lanthanum vanadite (LaVO3) (space group Pnma); derived from displacements and Berry phases for the dielectric response (r²SCAN+U); average polar-mode frequency ⟨ω⟩: 196 cm-1